Simulation summary

compound, symmetry, functional, result
Ta9Te8, P1, DFT (r2SCAN), N_5d(EF) of Ta in states/(eV·Ta atom) 0.56; N_5s(EF) of Te in states/(eV·Te atom) 0.008; N_5p(EF) of Te in states/(eV·Te atom) 0.14
Ca-Au-Zn compound CaAu₃Zn₂, Cmcm, DFT (r2SCAN), N_3d(EF) of Ca in states/(eV·Ca atom) 0.34; N_5d(EF) of Au in states/(eV·Au atom) 0.050; N_3d(EF) of Zn in states/(eV·Zn atom) 0.007
hafnium zirconium iridium antimonide (Hf₃Zr₃IrSb₂), P6̄2m, DFT (r2SCAN), N_5d(EF) of Hf in states/(eV·Hf atom) 0.68; N_4d(EF) of Zr in states/(eV·Zr atom) 0.80; N_5d(EF) of Ir in states/(eV·Ir atom) 0.32; N_5s(EF) of Sb in states/(eV·Sb atom) 0.006; N_5p(EF) of Sb in states/(eV·Sb atom) 0.048
barium gold nitride (Ba₄Au₂N), P2₁/m, DFT (r2SCAN), N_5d(EF) of Ba in states/(eV·Ba atom) 0.58; N_5d(EF) of Au in states/(eV·Au atom) 0.019; N_2p(EF) of N in states/(eV·N atom) 0.20
Hf-Nb-Mn-Fe compound HfNbMnFe, P4mm, DFT (r2SCAN), N_5d(EF) of Hf in states/(eV·Hf atom) 0.18; N_4d(EF) of Nb in states/(eV·Nb atom) 0.19; N_3d(EF) of Mn in states/(eV·Mn atom) 0.21; N_3d(EF) of Fe in states/(eV·Fe atom) 0.27
LaRuSi2, P21/m, DFT (r2SCAN), N_5d(EF) of La in states/(eV·La atom) 0.51; N_4f(EF) of La in states/(eV·La atom) 0.082; N_4d(EF) of Ru in states/(eV·Ru atom) 0.47; N_3p(EF) of Si in states/(eV·Si atom) 0.23
lanthanum tungsten nitride (LaWN₃), P4mm, DFT (r2SCAN), N_5d(EF) of La in states/(eV·La atom) 0.020; N_4f(EF) of La in states/(eV·La atom) 0.016; N_5d(EF) of W in states/(eV·W atom) 0.040; N_2p(EF) of N in states/(eV·N atom) 0.072
La-Ir-In compound LaIrIn, Pnma, DFT (r2SCAN), N_5d(EF) of La in states/(eV·La atom) 0.62; N_4f(EF) of La in states/(eV·La atom) 0.076; N_5d(EF) of Ir in states/(eV·Ir atom) 0.36; N_5s(EF) of In in states/(eV·In atom) 0.050; N_5p(EF) of In in states/(eV·In atom) 0.50
barium rhodium gold nitride (Ba₂RhAuN), P4/mmm, r²SCAN+rVV10, N_5d(EF) of Ba in states/(eV·Ba atom) 0.46; N_4d(EF) of Rh in states/(eV·Rh atom) 0.42; N_5d(EF) of Au in states/(eV·Au atom) 0.029; N_2p(EF) of N in states/(eV·N atom) 0.24
Sc-Hf-Al compound ScHf₂Al₉, P4/mmm, DFT (r2SCAN), N_3d(EF) of Sc in states/(eV·Sc atom) 0.45; N_5d(EF) of Hf in states/(eV·Hf atom) 0.59; N_3p(EF) of Al in states/(eV·Al atom) 0.15
Ba-Sr-Mg compound Ba₂Sr₅Mg, Pbam, DFT (r2SCAN), N_5d(EF) of Ba in states/(eV·Ba atom) 1.24; N_4d(EF) of Sr in states/(eV·Sr atom) 0.83
lanthanum nickel palladium carbide (La₂NiPdC), P4/mmm, DFT (r2SCAN), N_5d(EF) of La in states/(eV·La atom) 0.49; N_4f(EF) of La in states/(eV·La atom) 0.049; N_3d(EF) of Ni in states/(eV·Ni atom) 0.46; N_4d(EF) of Pd in states/(eV·Pd atom) 0.092; N_2p(EF) of C in states/(eV·C atom) 0.20